SrLaMo (Pbcm) was studied in r2SCAN, where its volume of the unit cell (Z = 24) equals 2691 Å³. Within r2SCAN+D4, La4Ir2I (R-3m) is found to have a unit cell volume (hexagonal axes) of 693.2 Å³ and a number of formula units Z of 3. WMo2Si6 (I4/mmm) was studied in r2SCAN, where its volume of the unit cell (18 atoms) equals 240.8 Å³. SnAs2Se4 (I-4m2) was studied in r2SCAN, where its volume of the conventional unit cell (Z = 2) equals 341.7 Å³ and its volume per atom equals 24.41 Å³. Within r2SCAN+rVV10, orthorhombic Y2TiO5 (Pnma) is found to have a unit cell volume of 425.0 Å³ and a number of formula units Z of 4. Within PET-OMat-S (machine-learned potential), Cs2HgI (Cmcm) is found to have a unit-cell volume (16 atoms) of 950.5 Å³ and a volume per atom of 59.41 Å³. Within PBEsol, ZrPbO4 (I41md) is found to have a cell volume V (Z = 4) of 322.3 Å³. Within LDA, rock-salt scandium monosulphide (Fm-3m) is found to have a unit cell volume (Z = 4) of 133.2 Å³. Within PBE, BaSrTi2O6 (Fm-3m) is found to have a unit cell volume of 503.0 Å³ and a number of atoms in the cell of 40. Within r2SCAN, TiPtSi (F-43m) is found to have a cell volume (Z = 4) of 202.3 Å³. Within MACE-MPA-0+D3(BJ) (machine-learned potential), zirconium pentatelluride (ZrTe5) (Cmcm) is found to have a unit cell volume (Z = 4) of 786.1 Å³ and a volume per atom of 32.75 Å³. C3A (Ca3Al2O6) (R-3) was studied in r2SCAN, where its unit-cell volume (hexagonal axes, 99 atoms) equals 1356 Å³. Within vdW-DF2, gallium trifluoride (GaF3) (R-3c) is found to have a unit cell volume (hexagonal axes, Z = 6) of 297.1 Å³ and a volume per atom of 12.38 Å³. RhPt2Cu4Ni (I4/mmm) was studied in PET-OMat-S (machine-learned potential), where its unit cell volume (Z = 2) equals 209.0 Å³. Within PET-OMat-S (machine-learned potential), distrontium rhodate (Sr2RhO4) (I4/mmm) is found to have a unit cell volume (Z = 2) of 196.6 Å³. Within PBEsol, CuRhF6 (P-31c) is found to have a unit cell volume of 182.8 Å³ and a number of atoms in the cell of 16.